| compound | symmetry | case | method | remark | result |
|---|---|---|---|---|---|
| Mg2CdZnO4 | I-42m, no. 121 | temperature: 300 | Boltzmann equation in the hybrid HSE06 | - | average κL at 300 K (HSE06, BTE) 24.24 W/m·K; LTC in the most thermally resistive direction at 300 K from the phonon Boltzmann equation at the HSE06 level 16.68 W/m·K; lattice thermal conductivity anisotropy ratio κ_max/κ_min at 300 K (BTE, HSE06) 1.68; average phonon broadening relative to mode frequency at 300 K from the BTE with the HSE06 hybrid functional 0.86 %; fractional contribution of the wave-like channel to κph at T = 300 K (BTE, HSE06 force constants) 0.97 % |
| CuSeO3 | Pnma, no. 62 | temperature: 300 | Boltzmann equation in the hybrid HSE06 | without scattering by spins | average κL at 300 K (HSE06, BTE) 2.81 W/m·K; smallest principal value of the lattice thermal conductivity tensor at 300 K (HSE06) 2.08 W/m·K; maximum-to-minimum directional phonon thermal conductivity ratio at 300 K from HSE06 1.6 |
| Li4CuAgSb2 | P-4m2, no. 115 | temperature: 300 | Boltzmann equation in the hybrid HSE06 | - | average κL at 300 K (HSE06, BTE) 1.75 W/m·K; LTC in the most thermally resistive direction at 300 K from the phonon Boltzmann equation at the HSE06 level 1.73 W/m·K; lattice thermal conductivity anisotropy ratio κ_max/κ_min at 300 K (BTE, HSE06) 1.02; mean phonon Γ/ω (HSE06, 300 K) 6.3 %; fractional contribution of the wave-like channel to κph at T = 300 K (BTE, HSE06 force constants) 14.52 % |
| SiSeS | P21/c, no. 14 | temperature: 300 | Boltzmann equation in the hybrid HSE06+D3 | - | average κL at 300 K (HSE06, BTE) 3.50 W/m·K; LTC in the most thermally resistive direction at 300 K from the phonon Boltzmann equation at the HSE06 level 1.03 W/m·K; lattice thermal conductivity anisotropy ratio κ_max/κ_min at 300 K (BTE, HSE06) 6.12; average phonon broadening relative to mode frequency at 300 K from the BTE with the HSE06 hybrid functional 0.90 %; fractional contribution of the wave-like channel to κph at T = 300 K (BTE, HSE06 force constants) 2.00 % |